Simulation summary

Task: estimate the DFT-PBEsol result for RuAgRh2 (P3m1) (at the lattice parameters of RuAgCu2).
Answer: basal-plane ρλ 5.132 10⁻¹⁶ Ω m² and ρλ product along [001] 8.787 10⁻¹⁶ Ω m²